Calculated properties

Bi4CdSe7 in P-3m1 was studied in HSE06+D3, where its volume of the conventional unit cell equals 316.2 Å³ and its number of atoms in the cell equals 12.
Within DFT-PBE, ScV2CoH6 in Amm2 is found to have a cell volume (20 atoms) of 150.9 Å³.
Within MACE-MPA-0+D3(BJ) (machine-learned potential), BiAl3O6 in Cm is found to have a volume of the unit cell (Z = 2) of 229.2 Å³.
Within DFT-r2SCAN, Cs3RbKNaAs2 in P3m1 is found to have a cell volume V (8 atoms) of 331.7 Å³.
AgNO3 in R3m was studied in DFT-r2SCAN, where its unit cell volume (hexagonal axes, Z = 3) equals 183.2 Å³ and its volume per atom equals 12.21 Å³.
In2GaAlN4 in I-4 was studied in PW91, where its unit cell volume equals 217.6 Å³ and its number of formula units Z equals 2.
BiCu2O3 in I4/mmm was studied in r²SCAN+rVV10, where its unit cell volume equals 302.2 Å³ and its number of atoms in the cell equals 24.
Ga2OSe2 in R-3m was studied in rev-vdW-DF2, where its conventional cell volume (hexagonal axes, 15 atoms) equals 342.6 Å³ and its volume per atom equals 22.84 Å³.
Within SCAN+rVV10, BaAg2SiS2Te2 in C2 is found to have a conventional cell volume of 428.5 Å³ and a number of formula units Z of 2.
Na2PbGeSe4 in Cm was studied in DFT-HSE06, where its unit cell volume (16 atoms) equals 411.0 Å³.
WSi in P-6m2 was studied in DFT-PBEsol, where its unit cell volume (Z = 1) equals 29.32 Å³.
Within DFT-r2SCAN, BaSrRh3Au in R3m is found to have a cell volume V (hexagonal axes, Z = 3) of 367.7 Å³.
Na3PSe4 (sodium tetraselenophosphate) in P-421c was studied in PET-OMAD-S (machine-learned potential), where its conventional cell volume (Z = 2) equals 378.6 Å³ and its volume per atom equals 23.66 Å³.
wurtzite magnesium telluride was studied in PET-OMat-S (machine-learned potential), where its unit cell volume (Z = 2) equals 138.1 Å³.
delta-titanium hydride was studied in MS2, where its unit cell volume equals 85.26 Å³ and its number of atoms in the cell equals 12.
Within DFT-r2SCAN, LiAg3O4 in Pm-3n is found to have a volume of the unit cell of 198.7 Å³ and a number of atoms in the cell of 16.